Computed values

compound; symmetry; functional; result
Nb₄N₂SnS; #187; rVV10; cell volume (Z = 1) 121.5 Å³
KNaH2Se2; Pm; PET-OMat-S+D3(BJ) (machine-learned potential); "cell volume 129.8 Å³; number of formula units Z 1"
Cd2SnO4; Pbam; MACE-MPA-0 (machine-learned potential); unit-cell volume (Z = 2) 184.8 Å³
CeSm₂YN₄; #10; DFT-r2SCAN; "unit-cell volume 125.9 Å³; number of formula units Z 1"
In4N3P; R3m; DFT-r2SCAN; "unit cell volume (hexagonal axes) 428.3 Å³; number of atoms in the cell 24"
VNbC2; P4/mmm; DFT-PBE; cell volume V (Z = 1) 41.06 Å³
MoW2AlN4; P3m1; mBEEF; "unit cell volume 90.16 Å³; number of formula units Z 1"
CdZn₂P₂; #12; DFT-PBEsol; "cell volume V 177.6 Å³; number of atoms in the cell 10"
GdAg₂; #139; MACE-MPA-0 (machine-learned potential); volume of the unit cell (6 atoms) 133.4 Å³
gallium(II) sulfide (GaS); #186; PBE+D3(BJ); "cell volume 347.9 Å³; number of atoms in the cell 16"
UMg₃Ni₈; #160; DFT-r2SCAN; "cell volume (hexagonal axes) 478.4 Å³; number of atoms in the cell 36"
D03 Fe3Co; Fm-3m; DFT-r2SCAN; "conventional cell volume 182.9 Å³; number of atoms in the cell 16; volume per atom 11.43 Å³"